crystal & symmetry & system & functional & remark & result & experiment \\
\hline
ZnS2O6F2 & No. 147 & - & r²SCAN+rVV10 & - & energy cost of exfoliation per unit area (ΔE_exf) 12.3 meV/Å²; exfoliation energy 24 meV per atom; ionization potential of the 2D sheet 8.30 eV; electron affinity (EA) of a single layer 2.12 eV & - \\
GeO2 (germanium dioxide) & No. 9 & (010) slab, d_slab = 13.4 Å & rSCAN & doubtful: the cells may differ in a second way, such as a distortion that only some of them made, so their differences needn't come from the stated change & calculated lowest direct band-gap energy E_dir 3.006 eV & bulk GeO2 (rutile, P42/mnm): band gap 4.68 eV \\